DFT results

radium chromium fluoride Ra2CrF6 (Cmce) by r2SCAN+U => average Bader volume of Ra 26.9 Å³, average Bader volume of Cr 10.5 Å³, average Bader volume of F 14.4 Å³
CsLuS2 (P63/mmc) by r2SCAN+rVV10 => average Bader volume of Cs 33.7 Å³, average Bader volume of Lu 14.0 Å³, average Bader volume of S 30.6 Å³
intermetallic MnPt5Sn (P4/mmm) by r2SCAN => average Bader volume of Mn 9.6 Å³, average Bader volume of Pt 18.5 Å³, average Bader volume of Sn 15.9 Å³
KCrC2O6 (R-3) by r2SCAN+U => average Bader volume of K 19.4 Å³, average Bader volume of Cr 7.8 Å³, average Bader volume of C 3.2 Å³, average Bader volume of O 14.3 Å³